Simulation summary

DFT-LDA run on As4 Cu1 Zr2 in P4̄m2, v_As⁰ (site 2 of 3), 28-atom simulation cell, with respect to the elemental phases (remark: doubtful: it includes the strain energy of another functional's geometry) finished: ΔE_f = 0.8 eV
DFT (r2SCAN) run on ScGe₂ (scandium digermanide) in C2/c, v_Ge⁰ (site 2 of 3), germanium-rich, 48 atoms/cell finished: ΔE_f = 1.2 eV
DFT (r2SCAN) run on Nb₂C (diniobium carbide) in Pnma, v_C⁰, C-rich growth conditions finished: ΔE_f = 3.2 eV
hybrid DFT (HSE06) run on Cu1 Rh1 Ti1 in I4mm, v_Ti⁰, 27-atom simulation cell, with respect to the elemental phases (remark: doubtful: it includes the strain energy of another functional's geometry) finished: ΔE_f = 4.0 eV